crystal & symmetry & case & theory & result \\
\hline
Ag3NbS2TeSe & Cm & -1% biaxial strain in the (001) plane & vdW-DF3-opt1 & calculated minimum direct band gap 1.652 eV \\
WMoSe2S2 & P-3m1 & - & r²SCAN+rVV10 and r²SCAN & mean polar LO phonon energy 38 meV \\
SrIn1.5Y0.5O4 & Pnma & random alloy & DFT (r2SCAN) & enthalpy of mixing 12.0 meV/atom; regular solution parameter Ω 0.224 eV per shared site; ρ 6.41 g/cm^3; excess volume relative to Vegard's law 0.1 % \\
2D heterostructure PtTeS/WS2 & - & - & HSE06 with r²SCAN's spin-orbit shift & calculated Eg(WS2) 2.044 eV; calculated Eg(PtTeS) 1.230 eV \\
film of LiCl(100) [Fm-3m] on SrO2(001) [I4/mmm], coincidence cell 2 & - & - & r²SCAN+rVV10 & interface separation energy 0.298 J m⁻²; smallest cross-interface atomic separation 2.00 angstrom; interface dipole barrier 0.436 eV \\
lithium silver titanium sulfide (Li2Ag2TiS4) & C222 & - & hybrid DFT (HSE06) & calculated band gap 2.5 eV \\
yttrium palladium arsenide (YPdAs2) & P4/nmm & - & DFT (r2SCAN) & interband ε2 at 0.5 eV 118; interband ε2 at 0.75 eV 65; interband ε2 at 1 eV 46; interband ε2 at 1.25 eV 24; interband ε2 at 1.5 eV 8.5; interband ε2 at 2 eV 7.2 \\
K2Sb4S7 & C2/c & - & r²SCAN+rVV10 & 46 component of the elastic stiffness tensor in Voigt notation -1.4 GPa \\